First-principles data

When cubic BaSrHf2O6 (Fm-3m) is calculated with PBE, the unit-cell volume is 578.6 Å³ and the number of atoms in the cell is 40.

When triclinic TaTe2Cl6 (P-1) is calculated with r2SCAN+rVV10, the unit-cell volume (18 atoms) is 508.5 Å³ and the volume per atom is 28.25 Å³.

We ran r2SCAN on Ca2Pd (P-62m) and found that its unit-cell volume is 242.3 Å³ and its number of formula units Z is 3.

When Si2CGe (R3m) is calculated with PBE, the unit-cell volume (hexagonal axes, Z = 3) is 184.4 Å³.

When hexagonal HoCuO3 (P6_3cm) is calculated with r2SCAN+U, the unit-cell volume (30 atoms) is 361.2 Å³.

When CeOsPN (P4/nmm) is calculated with r2SCAN, the unit-cell volume (8 atoms) is 125.4 Å³.

When tetragonal Nb2CN (P4/nmm) is calculated with PBE, the unit-cell volume (Z = 2) is 88.29 Å³ and the volume per atom is 11.04 Å³.

When CsTl3F4 (P4/nmm) is calculated with r2SCAN+rVV10, the unit-cell volume (16 atoms) is 355.0 Å³ and the volume per atom is 22.19 Å³.

When In3GaP3As (Pmm2) is calculated with r2SCAN, the unit-cell volume is 199.2 Å³ and the number of formula units Z is 1.

When MgPdTe (F-43m) is calculated with PBEsol, the unit-cell volume is 253.0 Å³, the number of formula units Z is 4 and the volume per atom is 21.08 Å³.

We ran rev-vdW-DF2 on tetragonal NaPb2F5 (I4/mmm) and found that its unit-cell volume (16 atoms) is 278.6 Å³ and its volume per atom is 17.41 Å³.

We ran r2SCAN on orthorhombic MgIn3Sn2 (Cmmm) and found that its unit-cell volume is 306.2 Å³ and its number of formula units Z is 2.

We ran r2SCAN+rVV10 on rhombohedral InSb2Te4 (R-3m) and found that its unit-cell volume (hexagonal axes, Z = 3) is 669.7 Å³ and its volume per atom is 31.89 Å³.

When Ca12Si3O16(OH)4 (P-42c) is calculated with PBEsol, the unit-cell volume (78 atoms) is 933.7 Å³.

We ran PET-MAD-S 1.6 (machine-learned potential) on monoclinic PtGe4Se2Te3 (Cm) and found that its unit-cell volume (20 atoms) is 479.6 Å³.

When monoclinic SrCaNp2O8 (C2/m) is calculated with r2SCAN, the unit-cell volume is 319.0 Å³, the number of formula units Z is 2 and the volume per atom is 13.29 Å³.

When tetragonal silver indium diselenide is calculated with r2SCAN+rVV10, the unit-cell volume (Z = 4) is 441.6 Å³ and the volume per atom is 27.60 Å³.

We ran r2SCAN+rVV10 on monoclinic Nb2SiO7 (P2/c) and found that its unit-cell volume (20 atoms) is 238.4 Å³.

We ran PBE on trigonal ZnCdSe2 (P3m1) and found that its unit-cell volume is 106.6 Å³, its number of atoms in the cell is 4 and its volume per atom is 26.65 Å³.

When chalcopyrite-type zinc silicon diphosphide is calculated with r2SCAN+rVV10, the unit-cell volume is 300.3 Å³, the number of atoms in the cell is 16 and the volume per atom is 18.77 Å³.

When CoAu (P4/mmm) is calculated with PBE, the unit-cell volume is 29.20 Å³ and the number of formula units Z is 1.

When orthorhombic Mn3Zn3SiAs2 (Amm2) is calculated with r2SCAN, the unit-cell volume is 290.3 Å³ and the number of formula units Z is 2.

When tetragonal IrPd3Al4 (P4/mmm) is calculated with MACE-MPA-0 (machine-learned potential), the unit-cell volume is 113.3 Å³ and the number of atoms in the cell is 8.

We ran r2SCAN on tetragonal TaMoN (P4/nmm) and found that its unit-cell volume (6 atoms) is 73.98 Å³.